Simulation summary

We ran r2SCAN on MgBe2N2 [P-3m1, no. 164] and found that its cell volume V (5 atoms) is 37.90 Å³.
We ran MACE-MPA-0 (machine-learned potential) on CsLiCdO2 [P3m1, no. 156] and found that its cell volume V (5 atoms) is 87.53 Å³ and its volume per atom is 17.51 Å³.